orthorhombic SrTa₈O₁₄ in Pbam by derived from AMSET without the carriers' screening of phonons (r2SCAN's bands fitted to HSE06's, with spin-orbit coupling), and from the phonons' Boltzmann equation (r2SCAN) -> peak figure of merit with holes at 600 K for the lattice scaled from 300 K 0.0267